Simulation summary

DFT-r2SCAN predicts that BaTiF$_6$ in R$\bar{3}$m, No. 166 has a net magnetization of 0.00 Bohr magnetons per atom.
DFT-PBE predicts that LiNbO2 in P63/mmc has a B$_0$ of 154 GPa.
DFT (LDA) gives a sheet of 3R-TaS$_2$ in R3m, No. 160 (1L) an energy of cleavage of 0.25 J m⁻².
r2SCAN+D4 predicts that PaXeF$_9$ in P$\bar{1}$, No. 2 has a calculated density of 4.99 g/cm^3.
HSEsol gives La$_2$SnTe$_3$ in P$\bar{4}$m2, No. 115 a volume of 30.7 Å³ per atom.
r2SCAN+U predicts that RbInTiF$_6$ in F$\bar{4}$3m, No. 216 has a calculated density of 3.82 g/cm^3 and an E$_{hull}$ (compound itself excluded from the hull) of 46 meV atom⁻¹.
r2SCAN+D3(BJ) predicts that a sheet of InTe in R3m (3 layers) has an energy of cleavage of 0.24 J m⁻².
r2SCAN+rVV10 predicts that CoAsTe in P2$_1$3, No. 198 has a gravimetric O$_2$ uptake in the first step of 1.4 %.
r2SCAN+D3(BJ) gives corundum-type In2O3 in R-3c (+1.5% shear strain between [1-100] and [0001]) an ε(0) of 11.9.
DFT-r2SCAN predicts that V2BO4 in Pnma has a net magnetization of 0.01 Bohr magnetons per atom.
r2SCAN, of the electrons alone, at long wavelengths predicts that Ag$_3$PS$_4$ in I$\bar{4}$2m, No. 121 has a refractive index of 2.568 and a double refraction of 0.011.
DFT-r2SCAN gives Lu4Pt3Si in Pmn21 an rms group velocity of electrons at the Fermi energy of 2.21 10⁵ m/s.
DFT-r2SCAN gives Gd$_2$AuScO$_6$ in P$\bar{1}$, No. 2 a calculated density of 8.18 g/cm^3, an E$_{hull}$ (compound itself excluded from the hull) of 24 meV atom⁻¹ and an E$_{coh}$ of 6.16 eV atom⁻¹.
DFT-r2SCAN predicts that Rb$_3$Pd$_2$Au$_5$ in Cmmm, No. 65 has a net magnetization of 0.00 Bohr magnetons per atom.
DFT-PBE gives HfMo2 in P63/mmc a shear modulus of 63 GPa and a Young's modulus (Y) of 171 GPa.
r2SCAN+rVV10 gives ordered HgTe$_{0.75}$Se$_{0.25}$ in P$\bar{4}$3m, No. 215 a volume of 33.3 Å³ per atom.